According to r2SCAN+rVV10, tetragonal Co5Al2Te3 (No. 123) has a conventional cell volume (10 atoms) of 182.1 Å³ and a volume per atom of 18.21 Å³. According to PBEsol, orthorhombic InAl3N4 (No. 38) has a unit cell volume of 186.4 Å³, a number of atoms in the cell of 16 and a volume per atom of 11.65 Å³. At the PBEsol level, W2Ru6AlGa3 (I4mm) shows a cell volume V of 329.9 Å³ and a number of atoms in the cell of 24. According to PBE, cubic ZrNbFe4 (No. 216) has a volume of the conventional unit cell of 330.4 Å³ and a number of formula units Z of 4. At the r2SCAN level, orthorhombic YScIr (No. 62) shows a unit-cell volume (Z = 4) of 263.6 Å³ and a volume per atom of 21.97 Å³. According to r2SCAN+SOC, LaHg3Al (I4mm) has a volume of the unit cell (10 atoms) of 238.2 Å³. According to PET-OMat-S (machine-learned potential), SmTi2AlN (P4/mmm) has a unit cell volume (Z = 1) of 86.07 Å³. According to r2SCAN, Mg4ScAg5 (P4/mmm) has a unit cell volume of 183.7 Å³ and a number of formula units Z of 1. At the PET-MAD-S 1.6 (machine-learned potential) level, MgPd5Al4 (P4/mmm) shows a volume of the conventional unit cell (Z = 1) of 145.7 Å³. At the r2SCAN level, BaMgF2 (R-3m) shows a cell volume (hexagonal axes, 12 atoms) of 280.8 Å³. At the SevenNet-l3i5 (machine-learned potential) level, orthorhombic MgLa2Co2 (No. 65) shows a cell volume V of 236.0 Å³ and a number of formula units Z of 2. According to PBEsol, Cs2KAu3C6 (C2/m) (remark: doubtful: it relaxed to a cell whose proportions differ from the given one's by over 8%) has a unit cell volume of 651.9 Å³, a number of atoms in the cell of 24 and a volume per atom of 27.16 Å³.